First-principles data

* GdHf$_2$N$_3$ (space group P$\bar{3}$m1, #164): r²SCAN density ρ 12.19 g/cm3, energy above the lowest-energy combination of other phases 12 meV/atom, atomization energy per atom 7.08 eV per atom, DOS at the Fermi level 0.25 per eV per atom
* LaAg$_2$Al$_2$ (space group I4/mmm, #139), pressure: 3 GPa: GGA-PBEsol lowest ω$_{opt}$(Γ) (< 0 if imaginary) 63.60 1/cm
* Mg2Si (space group Fm-3m), +2.4% uniaxial strain along [001], other dimensions held: PET-OMAD-S (machine-learned potential) lowest ω$_{opt}$(Γ) (< 0 if imaginary) 234.6 1/cm
* ScMo$_2$Re$_2$C$_4$ (space group P$\bar{3}$m1, #164): r²SCAN density ρ 11.02 g/cm3, energy above the lowest-energy combination of other phases 26 meV/atom, atomization energy per atom 6.97 eV per atom, DOS at the Fermi level 0.26 per eV per atom
* FrAmO$_2$ (space group P6$_3$/mmc, #194): r²SCAN density of states at the Fermi energy including spin-orbit interaction 0.28 per eV per atom
* ScTiNi2 (space group P4/mmm): PET-OMat-S (machine-learned potential) ΔH$_f$ -0.4 eV per atom
* AgCu2AsS4 (space group I-42m), Mg on Cu's site, in the growth that favours it most: r²SCAN with HSE06 band edges defect formation energy at mid-gap 0.75 eV
* BaF$_2$ (111)/rhombohedral MoS$_2$ (0001): r²SCAN+rVV10 with HSE06 band edges valence band lineup (film measured from the substrate) -3.42 eV, conduction band lineup (film measured from the substrate) 4.00 eV
* NbVW (space group P-3m1): HISS (remark: doubtful: it relaxed to a cell whose proportions differ from the given one's by over 8%) electronic density of states near the Fermi level (within about 0.2 eV) 0.765 states/eV per atom
* LaRh$_6$Sb$_4$ (space group P$\bar{6}$m2, #187): r²SCAN+rVV10 r2SCAN+rVV10 work of adhesion to MgO(001) 0.67 J m-2, ratio of work of adhesion to work of cohesion for the interface with MgO(001) (DFT, r2SCAN+rVV10) 0.20
* La$_2$SiO$_5$ (100)/SrCl$_2$ (110): r²SCAN+rVV10 with HSE06 band edges valence band lineup (film measured from the substrate) 0.45 eV, conduction band lineup (film measured from the substrate) 0.05 eV
* C$_8$H$_{14}$O$_4$ (space group P2$_1$/c, #14): r²SCAN+rVV10 m*$_{DOS}$ (electrons) 11 m₀, N$_c$ at 300 K 9.1e+20 per cm³, energy of the next conduction band above the lowest one 0.00 eV, effective mass of a hole (m*$_h$) 32 m₀, hole DOS effective mass 19 m₀, effective density of states at the valence band edge at 300 K 2e+21 per cm³
* KNaLaNbO$_5$ (space group P4/nmm, #129), substitutional Zr on the La site (ZrLa), at the allowed chemical potentials that minimize its formation energy: r²SCAN with HSE06 band edges (remark: further charges may be stable) formation energy at the VBM for charge state 0 2.12 eV, formation energy at the VBM for charge state -1 6.84 eV
* Y3N2 (space group R-3m): HSE06+D3(BJ) calculated E$_g$ 0.0 eV
* LaMgZnIn2 (space group I-4m2): r²SCAN electric field gradient V$_{zz}$ at In -4.04 ×10²¹ V/m², In-site field-gradient asymmetry parameter 0.35, unsigned quadrupole coupling constant (QCC) of In 75.5 MHz, highest-frequency In NQR line 12.5 MHz
* ScPd$_5$Sb (space group P4/mmm, #123): GGA-PBEsol atomic volume 17 Å³ per atom
* IrCoCu2Al6 (space group P3m1, trigonal): LAK electronic density of states near the Fermi level (within about 0.2 eV) 0.229 states/eV per atom
* InTaO$_4$ (010)/AlGaN$_2$ (010) [wurtzite (10-10)]: r²SCAN+rVV10 with HSE06 band edges valence band lineup (film measured from the substrate) -1.66 eV, conduction band lineup (film measured from the substrate) -0.69 eV
* ordered Ga$_{0.375}$Al$_{0.625}$As (space group Cm, #8), ordered, space group Cm, 58% unlike pairs: mBJ calculated E$_g$ (direct) 1.921 eV
* SrHgNpBr6 (space group P312, trigonal): r²SCAN+rVV10 effective density of states at the valence band edge at 300 K 1.8e+19 per cm³, splitting between the top valence band and the next same-spin band 1.97 eV, absolute energy difference between the majority- and minority-spin VBMs 0.10 eV
* Rb$_2$W$_2$O$_7$ (space group P2$_1$/c, #14): HSE06 calculated E$_g$^dir 4.50 eV, calculated band gap with SOC 3.90 eV, calculated lowest direct bandgap including spin-orbit interaction 4.47 eV
* LaRh$_3$Ga$_2$ (space group P6/mmm, #191): r²SCAN phonon frequency ω of the mode with the highest Raman intensity 179 1/cm
* Cd$_4$ZnSeTe$_4$ (space group I$\bar{4}$m2, #119): HISS lowest ω$_{opt}$(Γ) (< 0 if imaginary) 33.14 1/cm
* LuCuO$_2$ (space group R$\bar{3}$m, #166): r²SCAN minimum copper–oxygen bond distance d$_{min}$ 1.82 Å, minimum lutetium–oxygen bond distance d$_{min}$ 2.23 Å
* RuIrCo (space group Pmm2): PBEsol+DMFT largest long-lived d-shell local moment in the paramagnetic state 0.524 μB, instantaneous d-shell moment (maximum over sites) 1.595 μB, quasiparticle mass enhancement 1.489
* Ca$_3$MgPt$_8$ (space group R3m, #160): r²SCAN resistivity × MFP, worst axis 13.8 ×10⁻¹⁶ Ω m²
* BaPdO(AsO$_4$) (space group C2/c, #15): r²SCAN pressure coefficient of the band gap dE_g/dP -36.0 meV/GPa, calculated dE_g/d ln V 2.05 eV, calculated a$_V$ (lowest direct gap) 0.44 eV, logarithmic derivative of the magnetic moment with respect to volume 0.24, K 56.9 GPa
* Sm$_{11}$Ni$_4$In$_9$ (space group Cmmm, #65), In–Ni antisite pair, charge: 0: r²SCAN defect formation energy E$_{form}$ of a closely spaced antisite pair 1.65 eV
* SrAgAu$_2$Al (space group I$\bar{4}$m2, #119): r²SCAN avg. Im ε$_{inter}$ for λ from 800 to 2500 nm 35
* KGdZnSe$_3$ (space group Cmcm, #63): r²SCAN+rVV10 VBM-referenced center of mass of the occupied Zn 3d partial DOS -6.42 eV, Se 4p orbital occupancy per atom 4.9, VBM-referenced center of mass of the occupied Se 4p partial DOS -1.74 eV
* tialite (Al$_2$TiO$_5$), Ti 2p3/2: HSE06 core-level-to-VBM binding energy difference 455.45 eV
* Ga2GeTe (space group I-42d): r²SCANh calculated E$_g$^dir 1.18 eV, calculated band gap with SOC 1.00 eV, density ρ 5.35 g/cm3, energy above the lowest-energy combination of other phases -23 meV/atom